compound	symmetry	case	functional	remark	result
V5WRu4	P4/mmm	-	DFT-r2SCAN	-	total DOS at the Fermi energy calculated with SOC 0.87 per eV per atom; cohesive energy per atom with spin-orbit coupling (SOC) 5.80 eV per atom
RaGd2PtO5	P4/mbm	-	DFT-r2SCAN	-	mean Bader charge on radium atoms 1.57 e; mean Bader charge on gadolinium atoms 2.12 e; mean Bader charge on platinum atoms 0.69 e; mean Bader charge on oxygen atoms -1.30 e
NdCoC2	Cc	-	DFT-r2SCAN	-	V_zz(Co) -4.49 ×10²¹ V/m²; electric field gradient asymmetry η at the cobalt nucleus 0.50; magnitude of C_Q(Co) 45.6 MHz; highest nuclear quadrupole resonance frequency of cobalt 9.53 MHz
ordered In0.4Al0.6P	R3m	+2% (0001) biaxial strain	B3LYP	-	calculated minimum direct energy gap 2.708 eV
CaSi2	P4332	-	DFT-r2SCAN	-	imaginary part of the interband dielectric function at 0.5 eV 7.5; imaginary part of the interband dielectric function at 0.75 eV 7.4; imaginary part of the interband dielectric function at 1 eV 2.4; imaginary part of the interband dielectric function at 1.25 eV 6.5; imaginary part of the interband dielectric function at 1.5 eV 13; imaginary part of the interband dielectric function at 2 eV 23
TaCoRh	C2/m	-1.5% (001) biaxial strain	DFT-r2SCAN	-	density of states within about 0.2 eV of the Fermi energy 0.684 states/eV per atom; energy relative to the unstrained structure 8.964 meV/atom; mean in-plane normal stress in the tension-positive convention -7.154 GPa
La3YV4O16	C222	evaluated at temperature T = 300 K	DFT-r2SCAN	-	frequency ω at which the normalized cumulative κ_L reaches 50% 60 cm⁻¹; frequency ω at which the normalized cumulative κ_L reaches 90% 155 cm⁻¹
Fe2TiO4	C2/c	-	r2SCAN+U	-	electron DOS mass m_de 1.1 mₑ; effective density of states at the conduction band edge at 300 K 2.8e+19 cm^-3; splitting between the lowest CB and the next like-spin CB 0.39 eV; exchange splitting between the conduction band minima of the two spin channels 0.10 eV; hole effective mass 4.9 mₑ; hole density-of-states effective mass 3.8 mₑ
EuCuGa2	Cmcm	151Eu Mössbauer spectrum	DFT-r2SCAN	-	isomeric shift of Eu referred to EuF3 -8.4 mm/s; Eu quadrupole interaction eQV_zz 14.04 mm/s; V_zz(Eu) 11.2 ×10²¹ V/m²; electric field gradient asymmetry η at the europium nucleus 0.63
BaHo2PdO5 (100)	P4/mbm	top layer Ho, then 2 O	DFT-r2SCAN	4f levels left out	energy of the lowest unoccupied surface state below the CBM 0.31 eV; average surface stress (f_xx + f_yy)/2 (positive in tension) 0.2 N/m
MgSeO3·6H2O	R3	-	r2SCAN+rVV10	-	nearest-neighbour bond length d(H–O) 0.98 angstrom; nearest-neighbour bond length d(Se–O) 1.71 angstrom; nearest-neighbour bond length d(Mg–O) 2.05 angstrom
tetragonal InGaP2(001) [zincblende (100)] covered by cubic GaP(100), fit 3	-	-	r2SCAN+rVV10	-	minimum film–substrate interatomic distance 2.38 angstrom; interfacial dipole shift 0.00 eV
Ba2Au3Sn4Sb	P-4m2	-	DFT-r2SCAN	-	mean Bader charge on barium atoms 1.31 e; mean Bader charge on gold atoms -1.03 e; mean Bader charge on tin atoms 0.23 e; mean Bader charge on antimony atoms -0.46 e
MnAl2AsO8	Cmmm	evaluated at temperature T = 300 K	r2SCAN+U	-	phonon thermal conductivity along the a axis 30 W/mK; κ_L,b 24 W/mK; LTC along the c-axis 43 W/mK
Sc3NiRu2Ga3	P-62m	-	DFT-r2SCAN	-	electronic density of states at the Fermi level N(E_F) 0.69 per eV per atom
AlSb/In0.25Ga0.75As0.375Sb0.625 heterojunction (substrate: Al0.3125Ga0.6875Sb(001))	-	-	HSE06+SOC	-	conduction band offset (In0.25Ga0.75As0.375Sb0.625 relative to AlSb) -0.900 eV; valence band offset (AlSb relative to In0.25Ga0.75As0.375Sb0.625) -0.355 eV; calculated bandgap of AlSb 1.483 eV; calculated bandgap of In0.25Ga0.75As0.375Sb0.625 0.227 eV
CsLaSeTe	R3m	-	DFT-PBEsol	-	lowest Γ-point phonon frequency excluding acoustic modes (imaginary reported as negative) 51.60 cm⁻¹; mean electronic dielectric constant ε_∞ 5.987; static refractive index n(0) averaged over directions 2.447; birefringence n_∥ − n_⊥ relative to the optic axis -0.302
cubic Gd2Ge2O7	-	-	DFT-r2SCAN	-	average phonon frequency of the Gd atoms 138 cm⁻¹; average phonon frequency of the Ge atoms 269 cm⁻¹; average phonon frequency of the O atoms 464 cm⁻¹
ordered ferroelectric Hf0.5Zr0.5O2	Pc	boron interstitial migration, charge state -1	DFT-HSE06	-	migration energy barrier along the [0 0 1] direction 1.59 eV
CoNi2AgN	P4/mmm	-	r2SCAN+SOC	-	Co orbital moment for magnetization along the c axis 0.125 μ_B; Ni orbital moment for magnetization along the c axis 0.041 μ_B; Ag orbital moment for magnetization along the c axis -0.002 μ_B; N orbital moment for magnetization along the c axis -0.001 μ_B; orbital contribution to the Co magnetic moment with spins oriented along the a axis 0.041 μ_B; orbital contribution to the Ni magnetic moment with spins oriented along the a axis 0.031 μ_B
Fe3Ni	Immm	-	DFT-r2SCAN	-	free-carrier plasma energy without interband screening 6.90 eV; lowest bare plasma energy over all polarisations 6.68 eV; lowest bulk plasmon energy 8.74 eV; localised surface plasmon Q factor (−ε_1/ε_2) for 633 nm light 0.32; solar absorptance at zero transmittance 34 %; light transmittance τ_v of a 10 nm layer 27 %
hexagonal BN(0001) covered by orthorhombic YSi(111), fit 2	-	-	r2SCAN+rVV10	this method failed a lab check: work of separation	ideal work of separation 0.349 J/m²
Hg2MgZn3S6	Cm	+2.25% shear strain between [001] and [010]	DFT-r2SCAN	-	lowest Γ-point phonon frequency excluding acoustic modes (imaginary reported as negative) 18.91 cm⁻¹
MgHfIr2	P4/mmm	-	DFT-PBEsol	-	formation energy per atom -0.75 eV per atom